DFT results

According to PBEsol+DMFT, tetragonal B1 Ni1 Rh2 Sc1 in No. 123 ((110) plane strained biaxially by -3%) has a largest lasting moment of a d shell in the paramagnet of 0.020 μB and a largest instantaneous moment of a d shell of 1.186 μB. At the PBEsol+DMFT level, cubic tetranickel nitride in No. 221 (+2.4% biaxial (001) strain at constant perpendicular cell length) shows a largest lasting moment of a d shell in the paramagnet of 0.823 μB and a largest instantaneous moment of a d shell of 1.078 μB. At the PBEsol+DMFT level, rhombohedral Pt1 Rh4 in No. 166 shows a largest lasting moment of a d shell in the paramagnet of 0.134 μB, a largest instantaneous moment of a d shell of 1.312 μB and a mass enhancement of the quasiparticles of 1.187. At the PBEsol+DMFT level, a neutral Vac_Ni center in orthorhombic Co1 Fe1 Ni1 O4 in No. 74 (28-site supercell) shows a largest lasting moment of a d shell in the paramagnet of 4.660 μB and a largest instantaneous moment of a d shell of 4.696 μB. According to PBEsol+DMFT, cubic Co4 Mn1 Sc1 in No. 216 has a largest lasting moment of a d shell in the paramagnet of 3.689 μB and a largest instantaneous moment of a d shell of 3.816 μB. At the PBEsol+DMFT level, CuBeSe2 in I-42d shows a largest lasting moment of a d shell in the paramagnet of 0.035 μB, a largest instantaneous moment of a d shell of 0.453 μB and a mass enhancement of the quasiparticles of 1.018. According to PBEsol+DMFT, NbAs in I41md has a largest lasting moment of a d shell in the paramagnet of 0.107 μB, a largest instantaneous moment of a d shell of 1.731 μB and a mass enhancement of the quasiparticles of 1.093. At the PBEsol+DMFT level, tetragonal La3 N3 Ni2 P2 in No. 139 shows a largest lasting moment of a d shell in the paramagnet of 0.019 μB, a largest instantaneous moment of a d shell of 0.782 μB and a mass enhancement of the quasiparticles of 1.027. According to PBEsol+DMFT, a trigonal As2 Ba1 La1 Ni2(11-20) slab in No. 164 (d_slab = 4.1 Å) has a largest lasting moment of a d shell in the paramagnet of 0.246 μB, a largest instantaneous moment of a d shell of 0.978 μB and a mass enhancement of the quasiparticles of 1.520. At the PBEsol+DMFT level, tetragonal Au1 Ni2 Pd9 in No. 123 shows a largest lasting moment of a d shell in the paramagnet of 0.837 μB and a largest instantaneous moment of a d shell of 1.054 μB. According to PBEsol+DMFT, a neutral Fe_Mn center in tetragonal Fe1 Ga1 Mn1 in No. 107 (27-site supercell) has a largest lasting moment of a d shell in the paramagnet of 0.736 μB and a largest instantaneous moment of a d shell of 2.174 μB. According to PBEsol+DMFT, Ti4ZnCoN2 in Amm2 has a largest lasting moment of a d shell in the paramagnet of 0.229 μB, a largest instantaneous moment of a d shell of 1.612 μB and a mass enhancement of the quasiparticles of 1.280.